Computed values

We ran r2SCAN on Sc$_2$YZn$_3$ (space group P4/mmm, #123) and found that its net magnetic moment is 0.00 μB per formula unit.
When CuCo3O4 (space group P21/m) is calculated with r2SCAN+U, the total magnetic moment is 0.00 μB per formula unit.